DFT results

## strontium rhodium platinum silicide SrRh$_{2}$Pt$_{3}$Si$_{3}$ [Cmcm, orthorhombic]
r2SCAN meta-GGA results
unit cell volume (36 atoms): 617.0 Å³
volume per atom: 17.14 Å³